First-principles data

When 3R-tungsten(IV) sulfide (gap: HSE06) is calculated with MPB, on r2SCAN with the gap of HSE06 (remark: the shortest wavelength that was tried), the short-wavelength limit of anomalous group-velocity dispersion in a waveguide is 887 nm.
When CdBeTe2 (I-42d) is calculated with MPB, on r2SCAN+rVV10 with the gap of HSE06, the short-wavelength limit of anomalous group-velocity dispersion in a waveguide is 718 nm.
We ran MPB, on r2SCAN+rVV10 with the gap of HSE06 on B4 magnesium monosulfide and found that its short-wavelength limit of anomalous group-velocity dispersion in a waveguide is 719 nm.